[r2SCAN+rVV10] Sc7As3Te6 [C2/m, no. 12]: unit cell volume = 828.5 Å³, number of atoms in the cell = 32
[r2SCAN meta-GGA] CdZn2MgTeSSe2 [Pm, no. 6]: unit cell volume = 205.6 Å³, number of formula units Z = 1